Simulation summary

3R-LaCuO2 by SCAN0 -> unit cell volume (hexagonal axes) 214.0 Å³, number of formula units Z 3